Computed values

Compound	Symmetry	System	lab value	Functional	Remark	Result
hexagonal Ga1 Hf3 Sb2 Ti3	P6̄2m	-	-	r2SCAN	-	CIELAB lightness 75; a* (CIELAB colour) 4; CIELAB b* (+ yellow, − blue) 8; chroma (C*ab) 9
Mg2CuSn	P21/m	-	-	r2SCAN	-	plasma frequency ωp 5.31 eV; √⟨v_F²⟩ 8.73 ×10⁵ m/s; product of resistivity and mean free path 16.3 ×10⁻¹⁶ Ω m²; minimum plasma frequency 3.60 eV; ħω_p (max) 6.02 eV; ρ0λ along the best axis 12.9 ×10⁻¹⁶ Ω m²
tetragonal Be1 S4 Zn3	I4̄2m	temperature: 300, grain: 20	-	r2SCAN	-	lattice thermal conductivity along the most conductive direction at room temperature (BTE, r2SCAN) 19.66 W/m-K; lattice contribution to the thermal conductivity at room temperature (directional average, single isotope per element, r2SCAN + BTE) 20.11 W/m-K; 4ph scattering rate Γ_4ph normalised by the total rate for heat-carrying modes at room temperature (BTE with r2SCAN force constants) 9.2 %; phonon mean free path at 50% cumulative lattice thermal conductivity at room temperature (BTE, r2SCAN) 240.5 nm; lattice thermal conductivity κa at room temperature from r2SCAN BTE calculations 18.54 W/m-K; b-axis κl at room temperature obtained by solving the BTE with the r²SCAN functional 18.54 W/m-K
hexagonal C3 Ga2 V4	P6₃/mmc	-	-	r2SCAN	-	mass density 6.24 g/cm^3; E_compound − E_competing phases -3 meV per atom; cohesive energy (E_coh) 5.79 eV atom⁻¹; total DOS at the Fermi energy 0.38 per eV per atom
tetragonal Ca1 Co8 La3 P8	P4/mmm	-	-	r2SCAN	-	mean energy of the filled phosphorus 3p states measured from the Fermi level -4.54 eV
tetragonal Nb2 S1	P4/nmm	+2% uniaxial deformation along [110]	-	GFN1-xTB (tight binding)	doubtful: it relaxed to a cell whose proportions differ from the given one's by over 8%	lowest zone-center optical phonon frequency (negative if imaginary) 11.20 cm^-1
orthorhombic Ag3 S2 Se2 V1	Cmm2	-	-	HSE06	-	calculated bandgap energy 1.6 eV
MoPd8	I4/mmm	-0.75% biaxial strain in the (001) plane	-	r2SCAN	-	a 8.201 angstrom; unit-cell edge length c 3.958 angstrom; mass density 11.82 g/cm^3; ⟨dNN⟩ 2.679 angstrom; minimum distance from Mo to its nearest neighbors 2.688 angstrom; longest Mo–neighbour distance in the first coordination sphere 2.734 angstrom
tetragonal Fe19 Ga1 N5	P4/m	-	-	r2SCAN	-	Fe 3d projected DOS at the Fermi level (states/eV per Fe atom) 0.61; Ga 4s projected DOS at the Fermi level (states/eV per Ga atom) 0.14; Ga 4p projected DOS at the Fermi level (states/eV per Ga atom) 0.11; N 2p projected DOS at the Fermi level (states/eV per N atom) 0.084
tetragonal Ga4 Y1 Zr2	I4/mmm	-	-	r2SCAN	-	cell volume per atom 20 A^3/atom
C14 CaMg₂	-	-	formation enthalpy = -40.2 kJ/mol (Laves phase, 298 K, Sn solution calorimetry)	HSEsol	-	heat of formation -0.1 eV atom⁻¹
monoclinic Cr1 Ni6 V2	C2/m	-	-	r2SCAN	-	3d orbital population per V atom (occupied states) 4.0; mean energy of the filled vanadium 3d states measured from the Fermi level -2.37 eV; 3d orbital population per Cr atom (occupied states) 5.1; mean energy of the filled chromium 3d states measured from the Fermi level -2.32 eV; 3d orbital population per Ni atom (occupied states) 8.8; mean energy of the filled nickel 3d states measured from the Fermi level -2.25 eV